According to r2SCAN+rVV10, Cs1 Se4 Sr1 Ta1 in P21/m has a main component V_zz of the EFG tensor at Cs of 3.66 ×10²¹ V/m², an EFG asymmetry parameter η at the Cs site of 0.53, a Cs quadrupolar coupling constant C_Q (absolute value) of 0.303 MHz, a highest nuclear quadrupole resonance frequency of cesium of 0.063 MHz, a main component V_zz of the EFG tensor at Sr of 3.85 ×10²¹ V/m² and an EFG asymmetry parameter η at the Sr site of 0.47. At the HSE06 level, Au1 Lu1 Te2 in R-3m shows an average volume per atom of 36.2 Å3/atom. At the r2SCAN level, In2 O1 Sr6 in Fm-3m shows a first-neighbor distance r(Sr–O) of 2.56 Å and a first-neighbor distance r(Sr–In) of 3.77 Å. According to r2SCAN, Ba2 O3 Zn1 in C2/c (remark: has imaginary modes) has a softest phonon mode frequency (negative if unstable) of -11 cm^-1, a maximum phonon frequency of 615 cm^-1 and a maximum longitudinal phonon frequency at the Gamma point of 615 cm^-1. At the r2SCAN+rVV10 level, ordered GeTe0.25Se0.75 in R3m shows a Pugh's ductility index (B/G) of 1.56, a speed of sound (longitudinal) of 3.50 km s⁻¹, a transverse sound velocity of 2.06 km s⁻¹, an average acoustic velocity of 2.28 km s⁻¹, a Debye temperature T_D of 234 K and a lower limit of lattice thermal conductivity of 0.50 W/mK. According to MACE-MPA-0 (machine-learned potential), O2 Se1 Y4 in R-3m has a bulk modulus of 87 GPa. At the r2SCAN level, La2YScS6 in P21/c shows a band-gap shift per unit pressure of -12.5 meV/GPa, a computed volume deformation potential of the band gap a_V of 0.91 eV, a computed rate of change of the minimum vertical gap with the natural logarithm of volume of 0.91 eV and a B of 72.6 GPa. At the r2SCAN+D4 level, a chalcopyrite ZnGeSb2(101) slab (remark: may be polar) shows a surface energy σ of 0.73 J/m².